Calculated properties

formula	symmetry	case	theory	remark	result
SmFeCo	Imma	-	DFT-r2SCAN	-	modulus of rigidity 37 GPa; elastic modulus (E) 100 GPa
trigonal Ag2NaTa3O9	P-3m1, No. 164	-	DFT-PBEsol	-	hole conductivity effective mass (directional harmonic mean) 1.759 mₑ
cristobalite-type BAsO4	I-4	Be on B's site, in the growth that favours it most	r2SCAN with HSE06 band edges	further charges may be stable	formation energy for E_F in the middle of the band gap 0.55 eV
monazite-type LaAsO4	P21/c, No. 14	-	GW (G0W0@r2SCAN)	-	calculated energy gap 7.34 eV
hexagonal VIrGe	P-6m2, No. 187	-	DFT-r2SCAN	-	volume-specific absorption cross-section σ_abs/V of a small sphere in H₂O (400–700 nm) 10 μm²/μm³; volume-specific absorption cross-section σ_abs/V of a small sphere in H₂O (700–1350 nm) 4.3 μm²/μm³
cubic ZrFe4Al	F-43m, No. 216	-	DFT-r2SCAN	-	imaginary part of the interband dielectric function at 0.5 eV 78; imaginary part of the interband dielectric function at 0.75 eV 66; imaginary part of the interband dielectric function at 1 eV 47; imaginary part of the interband dielectric function at 1.25 eV 34; imaginary part of the interband dielectric function at 1.5 eV 32; imaginary part of the interband dielectric function at 2 eV 24
rhombohedral Ga4AlBN6	R3, No. 146	at 8 GPa	DFT-PBEsol	-	lowest Γ-point phonon frequency excluding acoustic modes (imaginary reported as negative) 160.8 cm-1
trigonal Cd3Zn3S2Se4	P3m1, No. 156	+0.8% uniaxial strain along [1-100]	Stillinger-Weber (force field)	-	lowest Γ-point phonon frequency excluding acoustic modes (imaginary reported as negative) 36.31 cm-1
monoclinic CsKSiTeS2	C2/m, No. 12	-	r2SCAN+rVV10	-	Cs 5p electron count per atom (filled states) 6.0; barycentre of the filled part of the Cs 5p band referenced to the valence band edge E_v -8.17 eV; K 3p electron count per atom (filled states) 6.0; barycentre of the filled part of the K 3p band referenced to the valence band edge E_v -13.59 eV; Si 3p electron count per atom (filled states) 2.3; Te 5s electron count per atom (filled states) 1.8
monoclinic AlMoO3	P21/m, No. 11	-	r2SCAN+U	-	Λ_50 (r2SCAN+U phonon BTE, 300 K) 114.9 nm; Γ_4ph/Γ_total of heat-carrying phonons at 300 K (r2SCAN+U, BTE) 3.8 %; relative increase in r²SCAN+U κ_ph at T = 300 K with isotope scattering switched off 5.2 %
rhombohedral ordered Mg0.2Hg0.8S0.6Te0.4	R3m, No. 160	-	MACE-MPA-0 (machine-learned potential)	without LO-TO splitting	highest-frequency Γ mode without LO–TO splitting 257 cm-1
tetragonal Ca2IrAu	P4/mmm, No. 123	-	DFT-r2SCAN	-	density of electronic states at ε_F 0.25 per eV per atom
CaCo4Si6	I-42m	-	DFT-r2SCAN	-	worst-axis ρ_0λ 54.6 ×10⁻¹⁶ Ω m²
monoclinic ordered Al0.25In0.5Ga0.25P0.25Sb0.75	Pm, No. 6	-	SCAN+rVV10	-	atomic volume 29.2 A^3/atom
monoclinic MnPd8Ga2	C2/m, No. 12	-	DFT-r2SCAN	-	Mn 3d partial density of states at the Fermi level per eV per Mn atom 0.17; Pd 4d partial density of states at the Fermi level per eV per Pd atom 0.30; Ga 4s partial density of states at the Fermi level per eV per Ga atom 0.085; Ga 4p partial density of states at the Fermi level per eV per Ga atom 0.31
rhombohedral BaPtF	R-3m, No. 166	-	HSE06 with spin–orbit coupling	-	σ_a/τ (undoped, 600 K) 0.011 ×10¹⁸ per Ω m s; σ_a/τ (undoped, 900 K) 0.20 ×10¹⁸ per Ω m s; intrinsic σ/τ along c at 600 K 0.0044 ×10¹⁸ per Ω m s; intrinsic σ/τ along c at 900 K 0.078 ×10¹⁸ per Ω m s